First-principles data

Task: estimate the r2SCAN meta-GGA result for CuAu4Zn3 (space group I4/mmm).
Answer: Fermi-level density of states 0.26 per eV per atom

Task: estimate the r2SCAN with HSE06 band edges result for the interface between ZrB2 and diamond(110) (remark: this method failed its lab check).
Answer: barrier height Φ_Bn 4.18 eV and barrier height Φ_Bp 1.12 eV

Task: estimate the r2SCAN meta-GGA result for CrRuIr2 (space group P4/mmm).
Answer: magnetization 0.19 T and spin polarisation P(E_F) 13 %

Task: estimate the PET-MAD-S 1.6 (machine-learned potential) result for Ga6PAs2Sb3 (space group P3m1).
Answer: formation enthalpy -0.30 eV/atom

Q: What does r2SCAN meta-GGA give for SrMg11Pd (space group C2/m)?
A: The Bader partial charge averaged over Sr sites is 1.26 e and the Bader partial charge averaged over Pd sites is -5.66 e.

Q: What does r2SCAN meta-GGA give for Sr2NiPd3Ge4 (space group P-4m2)?
A: The Re(ε) at 633 nm is -9.0 and the ε″(633 nm) is 11.

Task: estimate the r2SCAN meta-GGA result for Fe2CoAl (space group P4mm).
Answer: Fermi-level density of states 0.69 per eV per atom

Task: estimate the r2SCAN meta-GGA result for Cs3Rh2F9 (space group P63/mmc) (temperature: 300 K).
Answer: third-order force as a percentage of the second-order force for classical thermal displacements 22, four-phonon percentage of the total scattering rate of heat-carrying phonons 25 and coherences' conductivity κ_C as a percentage of total lattice thermal conductivity 27

Q: What does r2SCAN0 give for zinc-blende ZnSe (space group F-43m)?
A: The G (polycrystalline average) is 30.9 GPa, the isotropic modulus of elasticity E is 80.4 GPa, the ν (polycrystalline) is 0.301, the single-crystal elastic constant C11 is 93.0 GPa, the single-crystal elastic constant C12 is 54.5 GPa and the single-crystal elastic constant C13 is 54.5 GPa.
When it is measured, the shear modulus is 29 GPa (polycrystal, 298 K), the Young's modulus is 70.3 GPa (polycrystal, CVD material), the Poisson's ratio is 0.28 (zinc blende), the C11 is 80.96 GPa (single crystal) and the C12 is 50.2 GPa (cubic, single crystal, 298 K).

Q: What does HSE06 hybrid DFT give for Va(N) in Hf2ON2 (space group I4/mmm) (remark: further charges may be stable)?
A: The (3+/2+) CTL above the VBM is 0.60 eV, the (3+/2+) CTL below the CBM is 2.42 eV, the (2+/1+) CTL above the VBM is 1.17 eV, the (2+/1+) CTL below the CBM is 1.85 eV, the (1+/0) CTL above the VBM is 2.99 eV and the donor ionization energy (1+/0) is 0.04 eV.

Q: What does r2SCAN meta-GGA give for Sc6ZnSb2 (space group P-62m)?
A: The lightness in the CIE L*a*b* color space is 70, the redness (a*) is 4, the b* coordinate in CIELAB colour space is 7 and the metric chroma C*_ab is 8.

Task: estimate the HSE06 hybrid DFT result for AgAu2CuIn2 (space group P3m1).
Answer: calculated bandgap energy 0.00 eV

Q: What does r2SCAN+U give for Sr7Cu8MnO16 (space group I-4m2)?
A: The bulk modulus B is 120 GPa.

Task: estimate the r2SCAN+rVV10 result for C14H16N2 (space group P21/c).
Answer: elastic modulus c11 15.1 GPa, elastic modulus c12 10.8 GPa, elastic modulus c13 11.7 GPa, elastic modulus c22 14.6 GPa, elastic modulus c23 10.0 GPa and elastic modulus c33 30.3 GPa

Q: What does r2SCAN meta-GGA give for Mn3Al (space group I4/mmm)?
A: The maximum local magnetic moment is 3.61 Bohr magnetons, the magnetization is 0.44 T, the abs(P(E_F)) is 79 % and the magnetic energy difference ΔE = E_other − E_FM (lowest-energy other order) is -146 meV per magnetic atom.

Q: What does r2SCAN meta-GGA give for the (10-10) surface plane of Ru5Ir (space group P-62m) (film thickness 12.1 Å)?
A: The E_surf is 3.69 J/m2.

Q: What does r2SCAN+D3(BJ) give for Mg2ScAs2 (space group P-3m1) ((10-10) in-plane biaxial strain of -2%)?
A: The density of electronic states g(E) within roughly 0.2 eV on either side of the Fermi level is 0.433 states/eV per atom, the E_strain is 6.549 meV per atom and the mean in-plane stress σ_∥ (positive = tensile) is -2.669 GPa.

Task: estimate the r2SCAN+U result for NiSb2O6 (space group P42/mnm).
Answer: m_e* 0.29 m_e

Q: What does DFT (PBEsol) give for W2Mo2P5As3 (space group Cm) (external pressure of 1.5 GPa)?
A: The density of electronic states g(E) within roughly 0.4 eV on either side of the Fermi level is 0.216 states/eV per atom.

Task: estimate the r2SCAN + SOC result for In5SnSb3Te (space group P1) (remark: The undoped crystal's own electrons and holes change the coefficient by 10 μV/K or more up to 10¹⁹ per cm³ at 300 K, up to 10¹⁹ at 600 K and up to 10²⁰ at 900 K, and the second set's often at heavier doping and lower temperature too. Those values, of which some even have their sign reversed, hang on the gap, and on giving electrons and holes the same relaxation time. r2SCAN usually makes a gap too narrow. HSE06 gives these bands a gap of 0.12 eV).
Answer: relaxation-time-normalized conductivity at 300 K (undoped, third-highest principal value) 0.40 ×10¹⁸ per Ω m s, relaxation-time-normalized conductivity at 600 K (undoped, third-highest principal value) 1.1 ×10¹⁸ per Ω m s and relaxation-time-normalized conductivity at 900 K (undoped, third-highest principal value) 1.9 ×10¹⁸ per Ω m s

Task: estimate the HSE06+D3 result for LaBrI2 (space group Cmcm).
Answer: calculated lowest direct bandgap 3.445 eV

Task: estimate the r2SCAN meta-GGA result for Fe26Pt3 (space group I4/mmm).
Answer: formation enthalpy -0.03 eV/atom

Task: estimate the HISS result for Zr2AlC (space group P63/mmc) (on the lattice of Ti2AlC).
Answer: density of electronic states g(E) within roughly 0.2 eV on either side of the Fermi level 0.285 states/eV per atom

Task: estimate the r2SCAN+rVV10 result for AlSbO3 (space group R-3) (at 300 K).
Answer: third-order force as a percentage of the second-order force for classical thermal displacements 14, four-phonon percentage of the total scattering rate of heat-carrying phonons 2 and coherences' conductivity κ_C as a percentage of total lattice thermal conductivity 1